Calculated properties

BaIn₂Zn₂ (I4/mmm) / DFT-r2SCAN / conventional cell volume (Z = 2): 252.1 Å³ / volume per atom: 25.21 Å³
3C-silicon carbide / DFT-PBE / conventional cell volume: 83.99 Å³ / number of formula units Z: 4